| Compound | Space group | System | Theory | Remark | Directionally averaged κL at 300 K from the r2SCAN phonon BTE with one element's mass altered [W/(m K)] | r2SCAN Boltzmann-transport lattice thermal conductivity κl along the best-conducting direction at 300 K after mass substitution on one element [W/(m K)] | Lattice thermal conductivity along the least conductive direction at 300 K (BTE, r2SCAN, one element's atomic mass modified) [W/(m K)] | Lattice thermal conductivity anisotropy κ_max/κ_min at 300 K with one element's mass changed (BTE, r2SCAN) | Isotopically pure average lattice thermal conductivity at 300 K (r2SCAN, BTE, one element's mass changed) [W/(m K)] | Lattice thermal conductivity along the a axis at 300 K from the Boltzmann transport equation in r2SCAN with the atomic mass of one element changed [W/(m K)] |
|---|---|---|---|---|---|---|---|---|---|---|
| SrMgCoN2 | C2/m | temperature: 300, mass of: Mg, mass: 40.1 | Boltzmann equation in r²SCAN, with Mg's mass set to 40.1 | without scattering by spins | 7.61 | 9.52 | 6.07 | 1.57 | 7.66 | 6.31 |